DFT results

PrPdGa [Pnma, orthorhombic] by SevenNet-l3i5 (machine-learned potential) -> volume of the unit cell (Z = 4) 260.0 Å³, volume per atom 21.67 Å³
Cd$_{6}$SSe$_{5}$ [P31m, trigonal] by HSE06 -> volume of the unit cell 340.7 Å³, number of atoms in the cell 12, volume per atom 28.39 Å³
NaTlSe$_{2}$ [R-3m, rhombohedral] by r2SCAN -> volume of the unit cell (hexagonal axes) 304.8 Å³, number of atoms in the cell 12
KSbTe2 [R-3m] by r2SCAN+rVV10 -> volume of the unit cell (hexagonal axes) 420.6 Å³, number of atoms in the cell 12
Zr$_{2}$InC MAX phase [P6$_{3}$/mmc, hexagonal] by r2SCAN -> volume of the unit cell (8 atoms) 147.2 Å³
Ba$_{2}$Zn$_{2}$PSbO [Cm, monoclinic] by r2SCAN -> volume of the unit cell (Z = 2) 334.5 Å³
Cs2K4WO6 [P-3m1] by r2SCAN -> volume of the unit cell (Z = 1) 274.9 Å³, volume per atom 21.15 Å³
BaIrSnO6 [P312] by mBEEF (remark: not the ground state) -> volume of the unit cell (Z = 1) 143.5 Å³